Simulation summary

Compound; Functional; Interface energy E_int [J m-2]
gallium nitride (10-10)/HfGa3 interface; r²SCAN; 1.04
InGaAs2(001)/niobium digermanide interface; r²SCAN; 1.11
silicon(110)/scandium monosilicide interface, with Sn segregation; r²SCAN; 1.03
Ga2AsSb(110)/potassium interface; r²SCAN; -0.48
Zr5Si3 on Si(001), with segregated Ge; r²SCAN; 0.89
cadmium selenide (0001)/pentatitanium trisilicide interface; r²SCAN; -0.27
indium arsenide (110)/VPd3 interface; r²SCAN; 0.10
aluminum nitride (000-1)/osmium interface; r²SCAN; 3.07
AlGaN2(000-1)/AuSn interface; r²SCAN; 1.87
silicon(001)/dihafnium silicide interface, with Ti segregation; r²SCAN; 0.86
Hf3Si2 on Si(111), with segregated Ca; r²SCAN; 0.75
6H-SiC(0001)/triiron silicide interface; r²SCAN; 2.44
β-Ga2O3(010)/Ta2Ni interface; r²SCAN; 0.76
silicon(001)/cobalt disilicide interface; r²SCAN; 1.25
Ni2Si on Si(001), with segregated Pd; r²SCAN; 0.88
β-Ga2O3(001)/dititanium nitride interface; r²SCAN; -1.68